Task: estimate the r²SCAN result for Ag2 Eu1 Ge1 Si1 in I4mm, no. 107.
Answer: volume of the conventional unit cell (10 atoms) 200.0 Å³